DFT results

## P$_2$TeS$_8$ (#12)
r2SCAN+rVV10 results
nearest neighbours (P–S): 2.02 Å
nearest neighbours (S–S): 2.12 Å
nearest neighbours (Te–S): 2.67 Å

## ScBa$_2$HO$_3$ (#107)
r²SCAN results
mean electron mass: 0.71 electron masses

## In$_3$Te$_4$ (#166), uniaxially strained by +0.75% along [1-100]
BEEF-vdW results
volume: 33.6 Å³ per atom

## Sn$_4$AsTe$_3$ (#123)
r2SCAN+rVV10 results
calculated band gap: 0.00 eV

## double perovskite CoCa$_2$TeO$_6$, NM calculation
GGA-PBEsol results
energy relative to the ferromagnetic start: 314.1 meV per Co atom

## beta-gallium sesquioxide (#12), Si$_{Ga}$–N$_{O}$ pair
r²SCAN results
binding energy (positive if they attract) (N_O(+1) + Si_Ga(+1) → N_O–Si_Ga(+2)): -0.75 eV
binding energy (positive if they attract) (N_O(0) + Si_Ga(+1) → N_O–Si_Ga(+1)): -0.08 eV
binding energy (positive if they attract) (N_O(-1) + Si_Ga(+1) → N_O–Si_Ga(0)): 0.49 eV

## BaSrPdAg3Ga4 (I212121), +3% uniaxial strain along [001]
r²SCAN results
density of states within about 0.4 eV of the Fermi level: 0.506 states/eV per atom
energy relative to the unstrained cell: 1.121 meV/atom
uniaxial stress, positive in tension: 0.766 GPa

## molybdenum iron boride (#127)
r²SCAN results
mean phonon frequency (Mo): 222 cm-1
mean phonon frequency (Fe): 240 cm-1
mean phonon frequency (B): 553 cm-1

## BaPd12Si6 (R-3m)
r²SCAN results
remark: metallic, and in good metals electrons carry most of the heat
bulk over shear modulus: 2.87
longitudinal sound speed: 4.52 km/s
transverse sound speed: 2.20 km/s
mean sound speed: 2.48 km/s
Debye temperature: 290 K
minimum lattice thermal conductivity: 0.77 W/(m K)

## P2$_1$/c La$_2$SiO$_5$(010)/Pnma GeS(100) junction
r2SCAN+rVV10 results
work of separation: 0.591 J/m²
shortest distance across: 1.93 Å
interface dipole: -0.661 eV

## Sn$_2$BiS$_4$ (#166)
r2SCAN+rVV10 results
permittivity at 633 nm (ε1): 17
permittivity at 633 nm (ε2): 11

## P63/mmc Ru(0001) on P2/c NiWO4(120)
r2SCAN+rVV10 results
shortest distance across: 2.11 Å
interface dipole: -0.21 eV